DFT results

Ca4V3O7 (R-3m, no. 166) by r2SCAN+U -> conventional cell volume (hexagonal axes) 499.8 Å³, number of atoms in the cell 42
KScTi2O6 (Amm2) by PBEsol -> cell volume V 233.1 Å³, number of formula units Z 2
InGaNAs (Pmm2, no. 25) by PBE -> unit-cell volume (4 atoms) 77.73 Å³
rock salt SrSe (Fm-3m, no. 225) by r2SCAN+D3(BJ) -> cell volume V 242.5 Å³, number of atoms in the cell 8
Ta3WO6 (R3, no. 146) by PET-MAD-S 1.6 (machine-learned potential) -> cell volume V (hexagonal axes, 30 atoms) 339.9 Å³, volume per atom 11.33 Å³
NbBr5 (P-1, no. 2) by r2SCAN -> unit cell volume (12 atoms) 401.0 Å³, volume per atom 33.42 Å³
Zn2SnSiO6 (R3, no. 146) by rigid-ion Morse (force field) -> conventional cell volume (hexagonal axes) 295.9 Å³, number of formula units Z 3
Si2ON2 (C2/c, no. 15) by r2SCAN+rVV10 -> cell volume V (Z = 4) 250.8 Å³
Zr12AlGaO2 (R-3, no. 148) by SevenNet-l3i5 (machine-learned potential) -> volume of the conventional unit cell (hexagonal axes) 966.2 Å³, number of formula units Z 3, volume per atom 20.13 Å³
CsY14Ge12Te2 (Immm) by r2SCAN -> unit cell volume (58 atoms) 1430 Å³
LuSBr (Pmmn) by rVV10 -> unit cell volume 167.7 Å³, number of atoms in the cell 6, volume per atom 27.95 Å³
YPtGe3 (Cmmm) by r2SCAN -> volume of the conventional unit cell 394.8 Å³, number of formula units Z 4, volume per atom 19.74 Å³
TiN by RPBE -> conventional cell volume (8 atoms) 78.08 Å³
La2N (R-3m, no. 166) by r2SCAN -> volume of the conventional unit cell (hexagonal axes) 239.5 Å³, number of atoms in the cell 9
Hf2Pd (I4/mmm, no. 139) by LAK -> unit-cell volume (6 atoms) 120.9 Å³
YCuSn (P63/mmc) by r2SCAN -> unit cell volume (Z = 2) 131.2 Å³
GaAl2P3 (P3m1) by WC -> unit cell volume (6 atoms) 123.8 Å³
AgMg2GaSe4 (I-42m, no. 121) by HSE06 -> unit cell volume 412.2 Å³, number of atoms in the cell 16
Ba2AuO3 (Immm, no. 71) by GAM -> cell volume 235.7 Å³, number of formula units Z 2
AgTiO2 (C2/m, no. 12) by r2SCAN+U -> unit cell volume (160 atoms) 1984 Å³
Ba3LaPb2 (Immm, no. 71) by PBE -> unit cell volume 524.6 Å³, number of atoms in the cell 12, volume per atom 43.72 Å³
LaFeNi2 (C2/m, no. 12) by r2SCAN -> conventional cell volume (Z = 6) 380.4 Å³
TiCuGa (P6_3/mmc, no. 194) by r2SCAN -> unit cell volume 86.10 Å³, number of formula units Z 2
Sc4In4N (P4/mmm) by r2SCAN -> volume of the conventional unit cell (Z = 1) 178.6 Å³